Simulation summary

compound & symmetry & system & functional & result \\
\hline
1T-zirconium disulphide & - & holes & PBEsol on HSE06 bands+SOC & charge-carrier drift mobility μ at a temperature of 300 K 26 cm² V⁻¹ s⁻¹; weighted carrier mobility at 300 K 120 cm² V⁻¹ s⁻¹; diffusion constant at 300 K 0.67 cm²/s; carrier momentum relaxation time τ$_m$ at T = 300 K 12 fs; acoustic-mode share of the electrical resistance to the nearest 5 per cent 20; transport effective mass at 300 K 0.80 mₑ \\
zircon-type ScVO4 & I41/amd & holes & PBEsol on HSE06 bands & charge-carrier drift mobility μ at a temperature of 300 K 4.3 cm² V⁻¹ s⁻¹; weighted carrier mobility at 300 K 36 cm² V⁻¹ s⁻¹; diffusion constant at 300 K 0.11 cm²/s; carrier momentum relaxation time τ$_m$ at T = 300 K 8.3 fs; acoustic-mode share of the electrical resistance to the nearest 5 per cent 0.00; transport effective mass at 300 K 3.4 mₑ \\
hafnium triselenide (HfSe$_3$) & No. 11 & holes & PBEsol on HSE06 bands+SOC & charge-carrier drift mobility μ at a temperature of 300 K 65 cm² V⁻¹ s⁻¹; weighted carrier mobility at 300 K 56 cm² V⁻¹ s⁻¹; diffusion constant at 300 K 1.7 cm²/s; carrier momentum relaxation time τ$_m$ at T = 300 K 22 fs; acoustic-mode share of the electrical resistance to the nearest 5 per cent 5; transport effective mass at 300 K 0.61 mₑ \\
stannite CZGeS & No. 121 & conduction-band electrons & PBEsol on HSE06 bands+SOC & 300 K charge-carrier drift mobility parallel to the a-axis 840 cm² V⁻¹ s⁻¹; μ$_{drift}$ (∥ c, 300 K) 940 cm² V⁻¹ s⁻¹ \\